IrGa3 (space group Cmcm, No. 63) | r²SCAN | volume 16.1 Å³ per atom